DFT results

| Compound | Space group | Functional | Result |
|---|---|---|---|
| Ba₃MgO₄ | P6₃/mmc | PBEsol | volume of the unit cell 289.9 Å³; number of formula units Z 2 |
| Hf₃WC₄ | C2/m | HSE06 | volume of the unit cell (16 atoms) 188.9 Å³ |
| orthorhombic ZnGeN2 | Pna21 | PBEsol | volume of the unit cell 181.0 Å³; number of atoms in the cell 16; volume per atom 11.31 Å³ |
| Cs₃RbO₂ | P3̄m1 | r2SCAN+rVV10 | volume of the unit cell 380.6 Å³; number of atoms in the cell 12 |
| Zn2SnSeS3 | Cm | PET-OMat-S (machine-learned potential) | volume of the unit cell 338.7 Å³; number of atoms in the cell 14 |
| Rb₃CuZrS₄ | C2 | r²SCAN | volume of the unit cell (Z = 4) 1109 Å³; volume per atom 30.80 Å³ |
| Ba₃Zn₂As₄ | C2/m | PBE | volume of the unit cell (18 atoms) 519.9 Å³ |
| AgAuAl | Fmm2 | r²SCAN | volume of the unit cell (12 atoms) 198.0 Å³ |
| Ba₃La₆Co₂Cu | P3̄1m | HSE06 | volume of the unit cell (12 atoms) 469.5 Å³ |
| PtIn₁₅Se₁₆S₈ | Cm | r2SCAN+rVV10 | volume of the unit cell 2590 Å³; number of formula units Z 2; volume per atom 32.38 Å³ |
| Cs₃CuO₃ | P6₃/m | r2SCAN+rVV10 | volume of the unit cell 355.9 Å³; number of formula units Z 2 |
| ThIn3 | I4/mmm | r²SCAN | volume of the unit cell (8 atoms) 214.6 Å³; volume per atom 26.82 Å³ |
| hexagonal close-packed Mg | - | PBEsol | volume of the unit cell (2 atoms) 44.77 Å³ |
| In₄TeSe₂S | R3m | LDA | volume of the unit cell (hexagonal axes) 682.3 Å³; number of formula units Z 3 |
| PaSbTe | I4/mmm | r2SCAN+rVV10 | volume of the unit cell 340.3 Å³; number of atoms in the cell 12; volume per atom 28.36 Å³ |
| TaSi | I4₁md | r²SCAN | volume of the unit cell (Z = 4) 135.4 Å³ |